DFT results

formula  space group  method  result
Ni₃Ir  #25  DFT-r2SCAN  interband ε2 (0.5 eV) 113; interband ε2 (0.75 eV) 68; interband ε2 (1 eV) 55; interband ε2 (1.25 eV) 47; interband ε2 (1.5 eV) 43; interband ε2 (2 eV) 30
Sr₂NiPt₃Si₄  #115  DFT-r2SCAN  interband ε2 (0.5 eV) 60; interband ε2 (0.75 eV) 50; interband ε2 (1 eV) 40; interband ε2 (1.25 eV) 27; interband ε2 (1.5 eV) 20; interband ε2 (2 eV) 12
Hf4TaC5  R-3m  DFT-r2SCAN  interband ε2 (0.5 eV) 31; interband ε2 (0.75 eV) 16; interband ε2 (1 eV) 11; interband ε2 (1.25 eV) 9.6; interband ε2 (1.5 eV) 9.3; interband ε2 (2 eV) 14
ScZr₂ZnN  #123  DFT-r2SCAN  interband ε2 (0.5 eV) 1.5; interband ε2 (0.75 eV) 4.7; interband ε2 (1 eV) 14; interband ε2 (1.25 eV) 24; interband ε2 (1.5 eV) 20; interband ε2 (2 eV) 20
Hg2CuTi-type Fe₂CrGa  -  DFT-r2SCAN  interband ε2 (3 eV) 15; interband ε2 (5 eV) 6.0
La₃Rh₂  #164  DFT-r2SCAN  interband ε2 (0.5 eV) 45; interband ε2 (0.75 eV) 33; interband ε2 (1 eV) 26; interband ε2 (1.25 eV) 23; interband ε2 (1.5 eV) 19; interband ε2 (2 eV) 19
Mg₅WIr₆  #71  DFT-r2SCAN  interband ε2 (3 eV) 18; interband ε2 (5 eV) 9.1
Ca₂Pd₄ZnGe₃  #115  DFT-r2SCAN  interband ε2 (0.5 eV) 70; interband ε2 (0.75 eV) 46; interband ε2 (1 eV) 31; interband ε2 (1.25 eV) 21; interband ε2 (1.5 eV) 19; interband ε2 (2 eV) 10
PdAl₃  #62  DFT-r2SCAN  interband ε2 (3 eV) 20; interband ε2 (5 eV) 5.2
LaAuZn₂  #63  DFT-r2SCAN  interband ε2 (0.5 eV) 76; interband ε2 (0.75 eV) 56; interband ε2 (1 eV) 37; interband ε2 (1.25 eV) 24; interband ε2 (1.5 eV) 20; interband ε2 (2 eV) 22
Zr₃PdS  #63  DFT-r2SCAN  interband ε2 (3 eV) 11; interband ε2 (5 eV) 7.8
Ba₃Pd₂Sb₄  #12  r²SCAN+rVV10  interband ε2 (3 eV) 10; interband ε2 (5 eV) 6.6
BaSrLa₂Ir  #123  DFT-r2SCAN  interband ε2 (0.5 eV) 40; interband ε2 (0.75 eV) 36; interband ε2 (1 eV) 26; interband ε2 (1.25 eV) 19; interband ε2 (1.5 eV) 15; interband ε2 (2 eV) 15
Zr₃NiAu₂Al₃  #189  DFT-r2SCAN  interband ε2 (3 eV) 13; interband ε2 (5 eV) 8.2
La₄RuIr₂  #12  DFT-r2SCAN  interband ε2 (3 eV) 18; interband ε2 (5 eV) 9.3
WFeRhIr  #119  DFT-r2SCAN  interband ε2 (0.5 eV) 46; interband ε2 (0.75 eV) 24; interband ε2 (1 eV) 25; interband ε2 (1.25 eV) 29; interband ε2 (1.5 eV) 29; interband ε2 (2 eV) 34